Calculated properties

| formula | symmetry | system | method | remark | highest power factor over relaxation time (300 K) [×10¹⁰ W/(m K² s)] | highest power factor over relaxation time (600 K) [×10¹⁰ W/(m K² s)] | highest power factor over relaxation time (900 K) [×10¹⁰ W/(m K² s)] |
|---|---|---|---|---|---|---|---|
| magnesium metavanadate | C2/c | conduction electrons | r2SCAN + spin-orbit coupling | The electrons are so heavy that they may hop rather than move in bands, which the calculation assumes | 14 | 17 | 18 |